Calculated properties

orthorhombic In3Mg2Sr3 (Immm, No. 71); DFT (r2SCAN); average Bader charge of Sr 1.22 e; average Bader charge of Mg 1.06 e; average Bader charge of In -1.92 e
C12H12HgI2N2 (P-1); r2SCAN+rVV10; average Bader charge of N -1.32 e; average Bader charge of H 0.06 e; average Bader charge of Hg 0.65 e; average Bader charge of C 0.17 e; average Bader charge of I -0.40 e
Y6Si2Te3S (C2/m); r2SCAN+rVV10; average Bader charge of Y 1.71 e; average Bader charge of Si -2.18 e; average Bader charge of Te -1.42 e; average Bader charge of S -1.65 e
orthorhombic Ga2Cu3Ti3 (Pmmm, No. 47); DFT (r2SCAN); average Bader charge of Ti 1.16 e; average Bader charge of Cu -0.65 e; average Bader charge of Ga -0.77 e